Crystal & Space group & Functional & Result \\
\hline
orthorhombic Nb14RhPt & Cmmm, orthorhombic & DFT (r2SCAN) & distance to the convex hull 35 meV per atom; E_coh 6.50 eV/atom; DOS(EF) 0.82 per eV per atom; Sommerfeld constant without mass enhancement 30.9 mJ/(mol K²); crystallographic density Dx 9.49 g/cm3; E_form (SOC) -0.179 eV/atom \\
orthorhombic SrMg10Zn2 & Fmmm, orthorhombic & DFT (r2SCAN) & distance to the convex hull 20 meV per atom; E_coh 1.75 eV/atom; DOS(EF) 0.37 per eV per atom; Sommerfeld constant without mass enhancement 11.3 mJ/(mol K²); crystallographic density Dx 2.58 g/cm3 \\